DFT results

| compound | space group | theory | remark | result |
|---|---|---|---|---|
| cubic Pb3ZnO4 | P-43n, cubic | r²SCAN | - | unit cell volume (Z = 2) 269.8 Å³ |
| wurtzite indium monoarsenide | - | GGA-PBEsol | - | unit cell volume 114.7 Å³; number of atoms in the cell 4; volume per atom 28.69 Å³ |
| hexagonal InGaS3 | P63/mmc, hexagonal | GGA-PBEsol | - | unit cell volume 210.8 Å³; number of formula units Z 2 |
| CoCu | P63/mmc | GGA-PBEsol | - | unit-cell volume 43.46 Å³; number of formula units Z 2 |
| CdZnSe2 | P-4m2 | GGA-PBE | - | volume of the unit cell 106.2 Å³; number of formula units Z 1; volume per atom 26.56 Å³ |
| PdNiCu4 | P4/mmm | GGA-PBEsol | - | unit-cell volume 70.33 Å³; number of atoms in the cell 6 |
| tetragonal Cs8PdI6 | P4/mmm, tetragonal | r2SCAN+rVV10 | - | cell volume V (Z = 1) 715.9 Å³ |
| orthorhombic Sr2PtGe | Cmcm, orthorhombic | GGA-PBE | - | cell volume (Z = 4) 414.2 Å³; volume per atom 25.89 Å³ |
| CaNi3Zn2 | P6/mmm | r²SCAN | - | cell volume V (6 atoms) 87.24 Å³ |
| rhombohedral Rb2HfW3O12 | R-3m, rhombohedral | r²SCAN | - | cell volume (hexagonal axes, Z = 3) 841.3 Å³ |
| hexagonal GaB5N3Sb3 | P-6m2, hexagonal | rev-vdW-DF2 | - | cell volume V 186.8 Å³; number of atoms in the cell 12 |
| FeSbO4 | I41md | GGA-PBEsol | - | unit cell volume 260.0 Å³; number of atoms in the cell 24 |
| tetragonal Ba4SbTe2Cl | I4/mmm, tetragonal | mBEEF | - | unit cell volume 691.6 Å³; number of atoms in the cell 16; volume per atom 43.22 Å³ |
| ThCr2Si2-type LaPd2As2 | - | r2SCAN0 | - | cell volume V (10 atoms) 192.5 Å³ |
| monoclinic C10H10N2O4 | P21/c, monoclinic | r2SCAN+rVV10 | - | cell volume 509.6 Å³; number of atoms in the cell 52 |
| cubic ZnCo2Ge | Fm-3m, cubic | RPBE | - | unit-cell volume (16 atoms) 194.5 Å³ |
| orthorhombic InAlS2 | Ima2, orthorhombic | rev-vdW-DF2 | - | unit cell volume 380.7 Å³; number of formula units Z 4 |
| monoclinic IrVSe4 | Cm, monoclinic | r2SCAN+rVV10 | - | conventional cell volume 247.2 Å³; number of atoms in the cell 12 |
| tetragonal Ba2Sb | I4/mmm, tetragonal | r2SCAN+rVV10 | - | unit cell volume (12 atoms) 511.1 Å³ |
| trigonal CdMnS2 | P3m1, trigonal | GGA-PBEsol | not the ground state | unit-cell volume (4 atoms) 91.68 Å³ |
| hexagonal RbCu2Si | P63/mmc, hexagonal | r2SCAN+rVV10 | - | volume of the conventional unit cell 180.0 Å³; number of formula units Z 2 |
| AgNaIn2Te4 | Pmm2 | PET-OMAD-S (machine-learned potential) | - | unit cell volume (8 atoms) 281.6 Å³ |
| tetragonal Be2GeSiN4 | I-4, tetragonal | HSE | - | cell volume V (16 atoms) 139.0 Å³ |
| monoclinic HfSbS4 | C2/m, monoclinic | r2SCAN+D3(BJ) | - | volume of the unit cell (Z = 2) 278.4 Å³ |